First-principles data

compound & symmetry & method & result \\
\hline
K2MnVBr6 & P21/c & r2SCAN+U+rVV10 & hole effective mass at 4° from the c* axis 3.7 m₀; hole effective mass along b 4.3 m₀; hole effective mass at 4° from the a axis 4.6 m₀ \\
C8H8N2O2 & P-1, #2 & r2SCAN+rVV10 & hole effective mass at 16° from the c* axis 9.8 m₀; hole mass m_h at 14 degrees from [11−1] 21 m₀; hole mass m_h at 12 degrees from [1−10] 38 m₀ \\
C13H13ClN4O & P-1, #2 & r2SCAN+rVV10 & hole effective mass at 2° from the a axis 3.3 m₀; hole mass m_h at 9 degrees from [01−1] 17 m₀ \\
C11H12NO5P & P21, #4 & r2SCAN+rVV10 & hole effective mass along b 21 m₀; effective mass of holes at 24° to the bc-plane normal 49 m₀ \\
BiSbO3 & Pnnm, #58 & r2SCAN+rVV10 & hole mass parallel to the c-axis 0.55 m₀; hole effective mass along the a axis 4.3 m₀; hole effective mass along b 27 m₀ \\
CsNaSnBr6 & P312 & r2SCAN+rVV10 & hole effective mass m_h* in the (001) plane 15 m₀; hole mass parallel to the c-axis 25 m₀ \\
Cs2TlPu3O12 & C2/m & r²SCAN & m* of holes at 10° from the c-axis 2.2 m₀; hole effective mass along b 2.2 m₀; effective mass of holes at 10° to the bc-plane normal 17 m₀ \\
C10H20Cl3NbO2 & P-1, #2 & r2SCAN+rVV10 & hole mass m_h at 25 degrees from [1−10] 18 m₀; hole mass m_h at 24 degrees from [110] 45 m₀ \\
C7H13FeNO9 & P-1, #2 & r2SCAN+U+rVV10 & hole mass m_h at 18 degrees from [111] 42 m₀ \\
Pb8O5(AsO4)2 & C2/m & r²SCAN & hole effective mass along b 2.0 m₀; hole effective mass along the a axis 5.4 m₀ \\
Tl2GeSe3 & P-1, #2 & r2SCAN+rVV10 & hole mass m_h at 15 degrees from [10−1] 0.46 m₀; hole mass m_h at 9 degrees from [101] 0.73 m₀; hole mass 9° off the (010) normal 6.3 m₀ \\
C5H8S2 & P21/c, #14 & r2SCAN+rVV10 & hole mass m_h at 13 degrees from [10−1] 4.6 m₀; hole mass m_h at 13 degrees from [101] 8.8 m₀; hole effective mass along b 11 m₀ \\
C26H24N2O6 & P-1 & r2SCAN+rVV10 & effective hole mass along a direction 3 degrees from the crystallographic b axis 25 m₀ \\
Cs2NaLuAs2 & Ibam, #72 & r2SCAN+rVV10 & hole mass parallel to the c-axis 0.70 m₀; hole effective mass along the a axis 1.1 m₀; hole effective mass along b 23 m₀ \\
Cs2PdTeS & Imm2, #44 & r2SCAN+rVV10 & hole effective mass along the a axis 0.94 m₀; hole mass parallel to the c-axis 0.99 m₀; hole effective mass along b 3.5 m₀ \\
Cs6Br5Cl & C2/m & r2SCAN+rVV10 & hole effective mass along [10−1] 2.4 m₀; hole effective mass along [101] 9.2 m₀; hole effective mass along b 9.4 m₀ \\
C10H26IKN2O6 & P-1, #2 & r2SCAN+rVV10 & hole mass m_h at 9 degrees from [110] 8.9 m₀; hole mass m_h at 8 degrees from [1−10] 12 m₀ \\
KNa3TcO5 & C2/m, #12 & r²SCAN & hole effective mass along b 22 m₀; hole effective mass at 12° from the a axis 25 m₀ \\
LaV(PO4)2 & C2 & r2SCAN+U & effective mass of holes at 8° to the bc-plane normal 8.8 m₀; hole effective mass along b 22 m₀; m* of holes at 8° from the c-axis 46 m₀ \\
Ag2ScInO4 & P-3m1, #164 & r²SCAN & hole effective mass m_h* in the (001) plane 1.0 m₀; hole mass parallel to the c-axis 1.6 m₀ \\
YMgCrS4 & Imma, #74 & r²SCAN & hole effective mass along b 0.86 m₀; hole mass parallel to the c-axis 3.8 m₀; hole effective mass along the a axis 4.3 m₀ \\
Tl2AgNp3O12 & R-3m, #166 & r²SCAN & hole effective mass m_h* in the (001) plane 3.4 m₀; hole mass parallel to the c-axis 3.9 m₀ \\
ordered Ba0.75Sr0.25C2O4 & P1, #1 & r²SCAN & hole effective mass at 8° from the a axis 4.2 m₀; m* of holes at 10° from the c-axis 10 m₀; hole mass 5° off the (010) normal 22 m₀ \\
CaTa2O6 & P-31m, #162 & r²SCAN & hole effective mass m_h* in the (001) plane 4.0 m₀; hole mass parallel to the c-axis 2.8 m₀ \\